Within r²SCAN+rVV10, a random alloy of Mg0.5Zn0.5Se (P63mc) is found to have an energy of mixing of 14.1 meV atom⁻¹, an interaction parameter of mixing Ω_mix of 0.113 eV per shared site, a crystal density of 4.25 g/cm3 and a departure of the cell volume from Vegard's law (positive if larger) of 0.0 %. Within r²SCAN+rVV10, a substitutionally disordered alloy of BP₀.₁₂₅N₀.₈₇₅ (#194) (remark: The cell didn't keep the structure that is given, since its atoms moved up to 1.7 Å from their sites, so its values are those of a distorted form) is found to have an energy of mixing of 114.3 meV atom⁻¹, an interaction parameter of mixing Ω_mix of 2.090 eV per shared site, a crystal density of 1.92 g/cm3 and a departure of the cell volume from Vegard's law (positive if larger) of 19.7 %. A substitutionally disordered alloy of Te₁.₁₁₁Si₁.₈₈₉N₄ (#176) was studied in r²SCAN (remark: The cell didn't keep the structure that is given, since its atoms moved up to 1.8 Å from their sites, so its values are those of a distorted form), where its energy of mixing equals 148.2 meV atom⁻¹, its interaction parameter of mixing Ω_mix equals 1.483 eV per shared site, its crystal density equals 4.68 g/cm3 and its departure of the cell volume from Vegard's law (positive if larger) equals 0.8 %. A substitutionally disordered alloy of Mg₀.₈₇₅Zn₀.₁₂₅GeP₂ (#122) was studied in r²SCAN, where its energy of mixing equals 4.9 meV atom⁻¹, its interaction parameter of mixing Ω_mix equals 0.178 eV per shared site, its crystal density equals 3.13 g/cm3 and its departure of the cell volume from Vegard's law (positive if larger) equals 0.0 %. Within r²SCAN, a substitutionally disordered alloy of RhGa₀.₇₆₇In₀.₂₃₃ (#221) is found to have an energy of mixing of 32.3 meV atom⁻¹, an interaction parameter of mixing Ω_mix of 0.361 eV per shared site, a crystal density of 10.67 g/cm3 and a departure of the cell volume from Vegard's law (positive if larger) of 0.5 %. Within r²SCAN, a random alloy of Sc0.233Mg0.767Se (Fm-3m) is found to have an energy of mixing of 48.8 meV atom⁻¹, an interaction parameter of mixing Ω_mix of 0.546 eV per shared site, a crystal density of 4.36 g/cm3 and a departure of the cell volume from Vegard's law (positive if larger) of 0.5 %. Within r²SCAN, a random alloy of Cu3AsSSe3 (I-42m) is found to have an energy of mixing of 5.2 meV atom⁻¹, an interaction parameter of mixing Ω_mix of 0.056 eV per shared site, a crystal density of 5.40 g/cm3 and a departure of the cell volume from Vegard's law (positive if larger) of 0.1 %.